1. CdSiTe3 [No. 12]: r2SCAN+rVV10 unit cell volume 691.2 Å³, number of formula units Z 4
2. Ra2SnO4 [No. 139]: r2SCAN unit cell volume 244.2 Å³, number of atoms in the cell 14
3. MgCd2SSe2 [No. 71]: PET-MAD-S 1.6 (machine-learned potential) unit cell volume 255.6 Å³, number of formula units Z 2
4. CrMn2Ni [No. 225]: PBEsol (remark: doubtful) unit-cell volume (16 atoms) 179.9 Å³
5. Sn3HfO8 [No. 21]: r2SCAN volume of the unit cell 329.9 Å³, number of formula units Z 2
6. Eu2HF3 [No. 11]: r2SCAN volume of the conventional unit cell (Z = 2) 176.6 Å³
7. Gd2SnO2Br4 [No. 44]: r2SCAN+rVV10 cell volume V 431.3 Å³, number of atoms in the cell 18, volume per atom 23.96 Å³
8. Mn6RhGa [P4/mmm]: r2SCAN unit cell volume (8 atoms) 114.1 Å³, volume per atom 14.26 Å³
9. IrVO4 [No. 109]: r2SCAN unit cell volume (Z = 4) 246.7 Å³
10. Al4GaN3As2 [No. 1]: HSE06 conventional cell volume 144.7 Å³, number of atoms in the cell 10
11. IrF4 [Cmce]: r2SCAN+rVV10 volume of the unit cell (Z = 4) 242.6 Å³
12. Nd6P4Te [Cmcm]: r2SCAN unit cell volume (Z = 4) 1231 Å³
13. rock-salt lanthanum monophosphide: PBEsol cell volume V 213.7 Å³, number of formula units Z 4
14. hexagonal nickel monoselenide [No. 194]: PBE conventional cell volume 61.95 Å³, number of atoms in the cell 4
15. Zr3FeCo8Al4 [Pm-3m]: r2SCAN unit cell volume 211.0 Å³, number of atoms in the cell 16
16. Sc4RuIr3 [I4/mmm]: PET-OMat-S (machine-learned potential) conventional cell volume (Z = 2) 267.5 Å³
17. CrCdO6I [No. 162]: PBEsol cell volume (Z = 2) 224.0 Å³, volume per atom 12.44 Å³
18. Sr2Ca2SiGe [No. 31]: PBEsol volume of the conventional unit cell 354.9 Å³, number of formula units Z 2
19. Sr4Ru2CoNiSi4 [No. 5]: PBEsol volume of the conventional unit cell 550.4 Å³, number of atoms in the cell 24
20. TaSi2CGe2 [P3m1]: r2SCAN volume of the conventional unit cell (Z = 1) 100.9 Å³, volume per atom 16.82 Å³
21. Cd2SSe [No. 24]: PET-OMAD-S (machine-learned potential) cell volume V 843.8 Å³, number of atoms in the cell 32, volume per atom 26.37 Å³
22. Ba3SnO5 [No. 215]: OFR2 volume of the unit cell 181.3 Å³, number of formula units Z 1
23. SrMg3Cu [No. 11]: MACE-MPA-0 (machine-learned potential) cell volume V (10 atoms) 253.1 Å³, volume per atom 25.31 Å³
24. Hg5Mg2Te7 [No. 166]: r2SCAN volume of the unit cell (hexagonal axes, 42 atoms) 1172 Å³
25. hafnium disilicide [No. 71]: PBE unit cell volume (Z = 2) 96.53 Å³, volume per atom 16.09 Å³
26. ZnSnO2 [No. 129]: rev-vdW-DF2 (remark: doubtful) cell volume V (8 atoms) 120.9 Å³
27. Sr2Ga3Al5 [No. 3]: PET-MAD-S 1.6 (machine-learned potential) unit cell volume (10 atoms) 215.3 Å³, volume per atom 21.53 Å³
28. Mg4RhIrIn2 [No. 187]: r2SCAN volume of the unit cell (Z = 1) 153.7 Å³, volume per atom 19.21 Å³
29. KLi2BP2 [No. 139]: PET-OMat-S (machine-learned potential) cell volume V 249.1 Å³, number of formula units Z 2, volume per atom 20.76 Å³
30. Ca3Ag8In [No. 160]: r2SCAN unit-cell volume (hexagonal axes) 765.4 Å³, number of formula units Z 3
31. w-BN [P63mc]: GFN1-xTB (tight binding) cell volume 23.63 Å³, number of atoms in the cell 4, volume per atom 5.907 Å³
32. indium selenochloride [No. 14]: HSE06+D3 unit-cell volume 306.6 Å³, number of atoms in the cell 12